Calculated properties

## LaNiGe2 (space group Cmcm)
PBEsol+DMFT results
electronic heat capacity coefficient γ: 4.868 mJ/(mol K²)

## AuPdSrBa (space group F-43m)
DFT-r2SCAN results
energy above hull: 79 meV/atom
cohesive energy: 3.47 eV/atom
states at Fermi level: 0.55 per eV per atom
unenhanced Sommerfeld coefficient: 5.16 mJ/(mol K²)
density: 7.68 g/cm³
formation energy with spin-orbit coupling: -0.624 eV/atom

## AlCdCl4 (space group P-1)
r²SCAN+rVV10 results
isochoric heat capacity (50 K): 58.2 J/(mol K)
isochoric heat capacity (100 K): 93.6 J/(mol K)
isochoric heat capacity (200 K): 123.6 J/(mol K)
isochoric heat capacity (298 K): 135.6 J/(mol K)
isochoric heat capacity (600 K): 145.8 J/(mol K)
isochoric heat capacity (1000 K): 148.2 J/(mol K)

## Zn3Ir2NiZr3 (space group P-62m)
DFT-r2SCAN results
energy above hull: 39 meV/atom
cohesive energy: 5.14 eV/atom
states at Fermi level: 0.66 per eV per atom
unenhanced Sommerfeld coefficient: 13.95 mJ/(mol K²)
density: 10.2 g/cm³
formation energy with spin-orbit coupling: -0.650 eV/atom

## Co3TaB2 (space group Imma)
DFT-r2SCAN results
energy above hull: 39 meV/atom
cohesive energy: 6.13 eV/atom
states at Fermi level: 0.48 per eV per atom
unenhanced Sommerfeld coefficient: 6.84 mJ/(mol K²)
density: 10.91 g/cm³
formation energy with spin-orbit coupling: -0.381 eV/atom

## Sr2Bi2O7 (space group Imma)
DFT-r2SCAN results
vibrational entropy (50 K): 25 J/(mol K)
vibrational entropy (100 K): 81 J/(mol K)
vibrational entropy (200 K): 186 J/(mol K)
vibrational entropy (298 K): 270 J/(mol K)
vibrational entropy (600 K): 441 J/(mol K)
vibrational entropy (1000 K): 576 J/(mol K)

## Co4NbTi3 (space group R-3m)
PBEsol+DMFT results
electronic heat capacity coefficient γ: 29.520 mJ/(mol K²)

## BaMo(BO3)2 (space group P-1)
r²SCAN+U results
isochoric heat capacity (50 K): 35 J/(mol K)
isochoric heat capacity (100 K): 76 J/(mol K)
isochoric heat capacity (200 K): 129 J/(mol K)
isochoric heat capacity (298 K): 162 J/(mol K)
isochoric heat capacity (600 K): 213 J/(mol K)
isochoric heat capacity (1000 K): 234 J/(mol K)

## Al3V2 (space group P-1)
PBEsol+DMFT results
electronic heat capacity coefficient γ: 5.490 mJ/(mol K²)

## Ti2Yb2O5Se2 (space group C2/m)
DFT-r2SCAN results
energy above hull: 30 meV/atom
cohesive energy: 5.88 eV/atom
states at Fermi level: 0.65 per eV per atom
unenhanced Sommerfeld coefficient: 16.9 mJ/(mol K²)
density: 6.64 g/cm³
formation energy with spin-orbit coupling: -2.933 eV/atom

## RhCaAs2 (space group Pnma)
DFT-r2SCAN results
energy above hull: 52 meV/atom
cohesive energy: 4.20 eV/atom
states at Fermi level: 0.45 per eV per atom
unenhanced Sommerfeld coefficient: 4.24 mJ/(mol K²)
density: 6.00 g/cm³

## Ir5Hf3 (space group Cmmm)
DFT-r2SCAN results
energy above hull: 15 meV/atom
cohesive energy: 7.78 eV/atom
states at Fermi level: 0.44 per eV per atom
unenhanced Sommerfeld coefficient: 8.24 mJ/(mol K²)
density: 18.98 g/cm³
formation energy with spin-orbit coupling: -0.935 eV/atom

## In2Ru2LaB (space group P4/mmm)
DFT-r2SCAN results
energy above hull: 37 meV/atom
cohesive energy: 5.04 eV/atom
states at Fermi level: 0.31 per eV per atom
unenhanced Sommerfeld coefficient: 4.44 mJ/(mol K²)
density: 8.59 g/cm³

## RbCl (space group R3m)
PET-OMAD-S (machine-learned potential) results
lowest optical phonon at the zone centre (negative if imaginary): 58.25 cm⁻¹
mean linear thermal expansion coefficient at 300 K: 36.59 10⁻⁶/K
thermal expansion coefficient across the c axis at 300 K: 24.46 10⁻⁶/K
thermal expansion coefficient along the c axis at 300 K: 60.85 10⁻⁶/K
mean Grüneisen parameter at 300 K: 1.460
heat capacity at constant pressure at 300 K: 51.38 J/(mol K)
experimental value: RbCl (Fm-3m): linear thermal expansion coefficient 35.9 10⁻⁶/K (298 K), heat capacity 12.27 cal/(mol K) (273 to 293 K); RbCl (NaCl structure, Fm-3m): Grüneisen parameter 0 (low-temperature limit (T to 0 K)); RbCl (NaCl type, Fm-3m): linear thermal expansion coefficient 36 10⁻⁶/K

## ZnGeP2O8 (space group C2/m)
DFT-r2SCAN results
isochoric heat capacity (50 K): 24 J/(mol K)
isochoric heat capacity (100 K): 68 J/(mol K)
isochoric heat capacity (200 K): 143 J/(mol K)
isochoric heat capacity (298 K): 191 J/(mol K)
isochoric heat capacity (600 K): 257 J/(mol K)
isochoric heat capacity (1000 K): 282 J/(mol K)

## (0 1 0)-oriented C54 Al2Ru surface, film 8.0 angstroms in thickness
PBEsol+DMFT results
electronic heat capacity coefficient γ: 4.119 mJ/(mol K²)

## C8H18BrLiN2O4 (space group Fdd2)
r²SCAN+rVV10 results
isochoric heat capacity (50 K): 82 J/(mol K)
isochoric heat capacity (100 K): 153 J/(mol K)
isochoric heat capacity (200 K): 241 J/(mol K)
isochoric heat capacity (298 K): 313 J/(mol K)
isochoric heat capacity (600 K): 496 J/(mol K)
isochoric heat capacity (1000 K): 636 J/(mol K)

## amorphous Si44Ta32Zr24 oxide
r²SCAN+rVV10 results
remark: a learned potential made the glass
vibrational entropy at 300 K: 2.10 k_B per atom
zero-point energy: 84.9 meV/atom

## Sn2In3Ca (space group Cmmm)
DFT-r2SCAN results
energy above hull: 129 meV/atom
cohesive energy: 2.80 eV/atom
states at Fermi level: 0.54 per eV per atom
unenhanced Sommerfeld coefficient: 7.68 mJ/(mol K²)
density: 6.45 g/cm³
formation energy with spin-orbit coupling: -0.168 eV/atom

## CsCl-type RuTi
DFT-r2SCAN results
isochoric heat capacity (50 K): 5.8 J/(mol K)
isochoric heat capacity (100 K): 23.8 J/(mol K)
isochoric heat capacity (200 K): 40.4 J/(mol K)
isochoric heat capacity (298 K): 45.2 J/(mol K)
isochoric heat capacity (600 K): 48.6 J/(mol K)
isochoric heat capacity (1000 K): 49.4 J/(mol K)

## PdNb4Ta3 (space group Pmmm)
DFT-r2SCAN results
energy above hull: 58 meV/atom
cohesive energy: 6.77 eV/atom
states at Fermi level: 0.89 per eV per atom
unenhanced Sommerfeld coefficient: 16.72 mJ/(mol K²)
density: 12.04 g/cm³
formation energy with spin-orbit coupling: -0.061 eV/atom

## Ca2FePdN (space group P4/mmm)
DFT-r2SCAN results
energy above hull: 47 meV/atom
cohesive energy: 4.21 eV/atom
states at Fermi level: 0.12 per eV per atom
unenhanced Sommerfeld coefficient: 1.45 mJ/(mol K²)
density: 4.70 g/cm³

## Sr2VO7P (space group Cm)
DFT-r2SCAN results
isochoric heat capacity (50 K): 46 J/(mol K)
isochoric heat capacity (100 K): 100 J/(mol K)
isochoric heat capacity (200 K): 163 J/(mol K)
isochoric heat capacity (298 K): 197 J/(mol K)
isochoric heat capacity (600 K): 245 J/(mol K)
isochoric heat capacity (1000 K): 263 J/(mol K)

## C2H10As2N2O4 (space group C2/c)
r²SCAN+rVV10 results
vibrational entropy (50 K): 34 J/(mol K)
vibrational entropy (100 K): 84 J/(mol K)
vibrational entropy (200 K): 170 J/(mol K)
vibrational entropy (298 K): 242 J/(mol K)
vibrational entropy (600 K): 420 J/(mol K)
vibrational entropy (1000 K): 598 J/(mol K)

## TaHfBa2O6 (space group Fm-3m)
DFT-r2SCAN results
energy above hull: 37 meV/atom
cohesive energy: 6.93 eV/atom
states at Fermi level: 0.21 per eV per atom
unenhanced Sommerfeld coefficient: 4.9 mJ/(mol K²)
density: 8.59 g/cm³
formation energy with spin-orbit coupling: -3.379 eV/atom

## CoMnCr2 (space group P4mm)
DFT-r2SCAN results
energy above hull: 93 meV/atom
cohesive energy: 3.73 eV/atom
states at Fermi level: 0.38 per eV per atom
unenhanced Sommerfeld coefficient: 3.60 mJ/(mol K²)
density: 7.29 g/cm³

## CoWZrSi2 (space group I-4m2)
PBEsol+DMFT results
electronic heat capacity coefficient γ: 23.740 mJ/(mol K²)

## WVP2 (space group Pmc21)
DFT-r2SCAN results
energy above hull: 52 meV/atom
cohesive energy: 5.51 eV/atom
states at Fermi level: 0.49 per eV per atom
unenhanced Sommerfeld coefficient: 4.60 mJ/(mol K²)
density: 8.81 g/cm³
formation energy with spin-orbit coupling: -0.644 eV/atom

## WYN3 (space group C2/c)
DFT-r2SCAN results
vibrational entropy (50 K): 8.5 J/(mol K)
vibrational entropy (100 K): 28.5 J/(mol K)
vibrational entropy (200 K): 68.5 J/(mol K)
vibrational entropy (298 K): 101.5 J/(mol K)
vibrational entropy (600 K): 174.0 J/(mol K)
vibrational entropy (1000 K): 233.5 J/(mol K)

## Co2TaMg (space group P4/mmm)
PBEsol+DMFT results
electronic heat capacity coefficient γ: 15.660 mJ/(mol K²)

## Ni2ZrSi2 (space group I4/mmm)
PET-OMAD-S (machine-learned potential) results
lowest optical phonon at the zone centre (negative if imaginary): 164.6 cm⁻¹
mean linear thermal expansion coefficient at 300 K: 9.365 10⁻⁶/K
mean Grüneisen parameter at 300 K: 1.722
heat capacity at constant pressure at 300 K: 110.55 J/(mol K)
entropy at 298.15 K: 127.15 J/(mol K)

## NbSiP (space group P4/nmm), [001], [110] shear strain component = +4.5%
PBEsol+DMFT results
electronic heat capacity coefficient γ: 1.167 mJ/(mol K²)